{"formula": "GdMg11FeSi11O36", "sg": "P1", "xc": "r2SCAN", "remark": "the magnetic order is undecided", "site magnetic moment (max.) [Bohr magnetons]": 6.83, "μ_0M_s [T]": 0.04, "magnetic energy difference ΔE = E_other − EFM (lowest-energy other order) [meV per magnetic atom]": -1}
{"formula": "rhombohedral Co15Ga2Pr2", "sg": "R-3m, #166", "xc": "r2SCAN", "remark": "4f moments left out", "site magnetic moment (max.) [Bohr magnetons]": 1.85, "μ_0M_s [T]": 1.10, "magnitude of the spin polarisation P at the Fermi energy [%]": 51, "magnetic energy difference ΔE = E_other − EFM (lowest-energy other order) [meV per magnetic atom]": 118}
{"formula": "tetragonal Ge2MgMn3", "sg": "P4mm, #99", "xc": "r2SCAN", "remark": "the magnetic order is undecided", "site magnetic moment (max.) [Bohr magnetons]": 4.23, "μ_0M_s [T]": 0.56, "magnitude of the spin polarisation P at the Fermi energy [%]": 24, "magnetic energy difference ΔE = E_other − EFM (lowest-energy other order) [meV per magnetic atom]": -60}
{"formula": "monoclinic FeNa3O3", "sg": "P21/c, #14", "xc": "r²SCAN+U", "site magnetic moment (max.) [Bohr magnetons]": 3.67, "μ_0M_s [T]": 0.00, "magnetic energy difference ΔE = E_other − EFM (lowest-energy other order) [meV per magnetic atom]": -144}
{"formula": "double perovskite NiO6Sr2U", "xc": "HSEsol", "remark": "the magnetic order is undecided", "site magnetic moment (max.) [Bohr magnetons]": 1.69, "μ_0M_s [T]": 0.00}
{"formula": "SrTiO", "sg": "Pmma", "xc": "r2SCAN", "site magnetic moment (max.) [Bohr magnetons]": 0.73, "μ_0M_s [T]": 0.02, "magnitude of the spin polarisation P at the Fermi energy [%]": 12}
{"formula": "monoclinic FeInO5Pt", "sg": "Cc, #9", "xc": "r²SCAN+U", "site magnetic moment (max.) [Bohr magnetons]": 3.87, "μ_0M_s [T]": 0.00, "magnetic energy difference ΔE = E_other − EFM (lowest-energy other order) [meV per magnetic atom]": -43}
{"formula": "orthorhombic CaO5Ru2", "sg": "Cmc21, #36", "xc": "r2SCAN", "site magnetic moment (max.) [Bohr magnetons]": 0.88, "μ_0M_s [T]": 0.00, "magnetic energy difference ΔE = E_other − EFM (lowest-energy other order) [meV per magnetic atom]": -49}
{"formula": "orthorhombic Ga20MoO48Sc11", "sg": "F222, #22", "xc": "r2SCAN", "remark": "the magnetic order is undecided", "site magnetic moment (max.) [Bohr magnetons]": 0.65, "μ_0M_s [T]": 0.01, "magnetic energy difference ΔE = E_other − EFM (lowest-energy other order) [meV per magnetic atom]": 0.0}
{"formula": "tetragonal As4FeMn4", "sg": "I4/m, #87", "xc": "r2SCAN", "site magnetic moment (max.) [Bohr magnetons]": 3.46, "μ_0M_s [T]": 0.00, "magnitude of the spin polarisation P at the Fermi energy [%]": 0.00, "magnetic energy difference ΔE = E_other − EFM (lowest-energy other order) [meV per magnetic atom]": -43}
{"formula": "triclinic Cu2O6W", "sg": "P-1, #2", "xc": "r2SCAN", "site magnetic moment (max.) [Bohr magnetons]": 0.59, "μ_0M_s [T]": 0.05}
{"formula": "tetragonal AuGaTi2", "sg": "I4/mmm, #139", "xc": "r2SCAN", "remark": "the magnetic order is undecided", "site magnetic moment (max.) [Bohr magnetons]": 0.78, "μ_0M_s [T]": 0.34, "magnitude of the spin polarisation P at the Fermi energy [%]": 35, "magnetic energy difference ΔE = E_other − EFM (lowest-energy other order) [meV per magnetic atom]": 2}
{"formula": "orthorhombic CoHfN3Y", "sg": "Pnma, #62", "xc": "r2SCAN", "remark": "the magnetic order is undecided", "site magnetic moment (max.) [Bohr magnetons]": 0.93, "μ_0M_s [T]": 0.00, "magnitude of the spin polarisation P at the Fermi energy [%]": 0.00, "magnetic energy difference ΔE = E_other − EFM (lowest-energy other order) [meV per magnetic atom]": 0.0}
{"formula": "perovskite CaMoO3", "xc": "r²SCANh", "site magnetic moment (max.) [Bohr magnetons]": 0.96, "μ_0M_s [T]": 0.00, "magnetic energy difference ΔE = E_other − EFM (lowest-energy other order) [meV per magnetic atom]": -110}
{"formula": "orthorhombic CuLa3Si2", "sg": "Pnma, #62", "xc": "r²SCAN+rVV10", "remark": "the magnetic order is undecided", "site magnetic moment (max.) [Bohr magnetons]": 0.22, "μ_0M_s [T]": 0.14, "magnitude of the spin polarisation P at the Fermi energy [%]": 61, "magnetic energy difference ΔE = E_other − EFM (lowest-energy other order) [meV per magnetic atom]": 3}
{"formula": "NdMnO4", "sg": "I41/amd", "xc": "r²SCAN+U", "remark": "4f moments left out", "site magnetic moment (max.) [Bohr magnetons]": 1.53, "μ_0M_s [T]": 0.00, "magnetic energy difference ΔE = E_other − EFM (lowest-energy other order) [meV per magnetic atom]": -5}